DFT results

monoclinic AuLa4PTe2 (P2/m) | r²SCAN+rVV10 | ρλ product along the least favorable axis 39.5 ×10⁻¹⁶ Ω m²
monoclinic Mg3NiSi3 (C2/m) | r²SCAN | ρλ product along the least favorable axis 26.5 ×10⁻¹⁶ Ω m²
Ca3Cu2Sn3 (Cmcm) | r²SCAN | ρλ product along the least favorable axis 36.6 ×10⁻¹⁶ Ω m²
tetragonal B2La3N3Rh2 (I4/mmm) | r²SCAN | ρλ product along the least favorable axis 40.6 ×10⁻¹⁶ Ω m²
Fe2NiIr (Pmmm) | r²SCAN | ρλ product along the least favorable axis 32.4 ×10⁻¹⁶ Ω m²
orthorhombic Pt4Zn9Zr11 (Cmmm) | r²SCAN | ρλ product along the least favorable axis 50.3 ×10⁻¹⁶ Ω m² | degree of transport spin polarisation 10 %
monoclinic Au6Y2Zr (C2/m) | r²SCAN | ρλ product along the least favorable axis 32.5 ×10⁻¹⁶ Ω m²
tetragonal AgRuTi4 (P4/mmm) | r²SCAN | ρλ product along the least favorable axis 37.0 ×10⁻¹⁶ Ω m²
tetragonal Mg3NbRh4 (I4/mmm) | r²SCAN | ρλ product along the least favorable axis 19.6 ×10⁻¹⁶ Ω m²
Ni3Zn5 (Cmmm) | r²SCAN | ρλ product along the least favorable axis 13.1 ×10⁻¹⁶ Ω m²
orthorhombic LaPdPtZn2 (Imm2) | r²SCAN | ρλ product along the least favorable axis 18.8 ×10⁻¹⁶ Ω m²
tetragonal Ge2LaNiPd (I-4m2) | r²SCAN | ρλ product along the least favorable axis 13.9 ×10⁻¹⁶ Ω m²
monoclinic Al2BaMg3 (C2/m) | r²SCAN | ρλ product along the least favorable axis 39.3 ×10⁻¹⁶ Ω m²
orthorhombic AsCMn3 (Cmcm) | r²SCAN | ρλ product along the least favorable axis 36.7 ×10⁻¹⁶ Ω m²
rhombohedral AlCa4In2 (R-3m) | r²SCAN | ρλ product along the least favorable axis 47.4 ×10⁻¹⁶ Ω m²
tetragonal AlZr5 (P4/mmm) | r²SCAN | ρλ product along the least favorable axis 21.8 ×10⁻¹⁶ Ω m²